First-principles data

At the r2SCAN level, tetragonal LuFe2B2 [I4/mmm] shows a main component Vzz of the EFG tensor at B of 0.01 ×10²¹ V/m². According to r2SCAN+rVV10 with HSE06 band edges, an aluminum-for-silicon substitution (Al_Si) in orthorhombic Ca2SiSe4 [Pnma] (remark: further charges may be stable) has an emission bandwidth at 300 K for electron capture by a center of charge 0 of 0.41 eV. According to r2SCAN, tetragonal ScPd3In2 [P4/mmm] has a g(EF) of 0.42 per eV per atom. According to PBEsol+DMFT at 600 K with a fixed double counting, AlB2-type MnB2 [P6/mmm] (double counting: fixed, bands: pbesol, kelvin: 600) has a relative DMFT spectral weight of the magnetic ions at the poorer gap edge (taken as 0 for no gap or a gap set by a wide band) of 0.00 %. At the r2SCAN level, monoclinic Cu4CoGe2S7 [C2] shows an average on-site IFC (Cu) of 71 N/m, an average on-site IFC (Co) of 135 N/m, an average on-site IFC (Ge) of 215 N/m and an average on-site IFC (S) of 159 N/m. At the LDA level, chalcopyrite CuBSe2(110) [I-42d] (film 7.4 angstroms in thickness) shows a surface ionisation energy of 5.33 eV. According to r2SCAN, orthorhombic ordered SrSe0.8Te0.2 [Immm] (+3.6% uniaxial strain parallel to [001]) has a strain energy per atom of 7.767 meV per atom and a σ (uniaxial, tension positive) of 2.138 GPa. At the r2SCAN level, orthorhombic PbSnO3 [Pnma] (under 6 GPa pressure) shows a ΔH relative to Fd-3m of -166.5 meV per atom. According to PBEsol+DMFT at 600 K with a fixed double counting, paramagnetic, orthorhombic Co3Pd5 [Cmmm] (double counting: fixed, kelvin: 600) has an Eg (DMFT, paramagnetic) of 0.0 eV, a maximum persistent local magnetic moment along one axis in the paramagnetic state (DMFT) of 1.90 μB and a largest equal-time local moment along one axis in DMFT of 2.00 μB. According to r2SCAN+rVV10, Nb (110) [Im-3m] on an AlN (11-20) [P63mc] substrate, coincidence cell 2 (remark: this method failed a lab check: work of separation) has an interfacial work of separation of 2.57 J/m2. At the r2SCAN level, CdZn4Se5 [I-4m2] shows a me* (∥ ab) of 0.13 m_0 and an electron effective mass along [001] of 0.13 m_0. According to r2SCAN+U, triclinic BaFe(SeO4)2 [P-1] has a Ba a-axis RMS displacement at 298 K of 0.102 Å, an rms vibrational amplitude of Ba in the b direction at 298 K of 0.104 Å, a square root of the c-axis mean-square displacement (MSD) of Ba at 298 K of 0.119 Å, a Fe a-axis RMS displacement at 298 K of 0.088 Å, an rms vibrational amplitude of Fe in the b direction at 298 K of 0.091 Å and a square root of the c-axis mean-square displacement (MSD) of Fe at 298 K of 0.096 Å.